r2SCAN+rVV10 predicts that monoclinic C₂₀H₈Br₂O₂ in P2₁/c has a formation energy relative to the convex hull of 255 meV atom⁻¹, a cohesive energy per atom of 5.70 eV per atom and a ρ of 2.07 g/cm3.
r²SCAN gives tetragonal SrLa₃Co₈P₈ in P4/mmm a formation enthalpy of -0.97 eV per atom.
r2SCAN+U shifted to the HSE06 gap predicts that triclinic TlCoFeF₆ in P1̄ has an optical absorption edge at 1 μm⁻¹ (direct transitions only) of 2.85 eV, a calculated absorption onset relative to the band gap of 0.07 eV, an optical absorption edge at 10 μm⁻¹ (direct transitions only) of 5.04 eV, an absorption coefficient at 589 nm from direct transitions of 0.00 per μm and a theoretical maximum power conversion efficiency of a 0.5 μm thick solar cell from direct absorption of 3.5 %.
r2SCAN+rVV10 gives tetragonal AgCu₂SbS₄ (111) in I4̄2m a surface energy per unit area of 0.51 J/m2.
r2SCAN shifted to the HSE06 gap gives 3R-CuRhO₂ a zero-frequency electronic refractive index of 2.73, an ion-clamped dielectric constant of 7.46, an index of refraction n for 589 nm light of 2.97, a static electronic birefringence of 0.142, a double refraction for 589 nm light of 0.154 and an optical absorption edge at 1 μm⁻¹ (direct transitions only) of 3.01 eV.
r2SCAN shifted to the HSE06 gap gives orthorhombic PaVO₄ in Cmmm a calculated absorption onset relative to the band gap of 0.44 eV, an optical absorption edge at 10 μm⁻¹ (direct transitions only) of 3.88 eV, an absorption coefficient at 589 nm from direct transitions of 0.00 per μm and a theoretical maximum power conversion efficiency of a 0.5 μm thick solar cell from direct absorption of 5.6 %.
PBEsol+DMFT predicts that a neutral Ti vacancy in monoclinic TiMnO₄ in P2/c (24-atom cell) (remark: not the ground state) has a largest lasting magnetic moment of any d shell in the paramagnetic regime of 2.512 Bohr magnetons and a largest instantaneous d-shell moment m_inst of 2.849 Bohr magnetons.
r²SCAN predicts that rhombohedral Ag₂Nb₄O₁₁ in R3̄c has an occupation n_4d per Ag atom of 9.9, a silver 4d band centre (filled states only, valence band top at zero) of -1.13 eV, an occupation n_4d per Nb atom of 2.5, a niobium 4d band centre (filled states only, valence band top at zero) of -4.35 eV, an occupation n_2p per O atom of 4.9 and an oxygen 2p band centre (filled states only, valence band top at zero) of -2.94 eV.